Calculated properties

DFT (r2SCAN) run on Zr2AuAl (P4/mmm) finished: average Bader volume per Zr atom = 16.4 Å3, average Bader volume per Au atom = 23.6 Å3, average Bader volume per Al atom = 20.8 Å3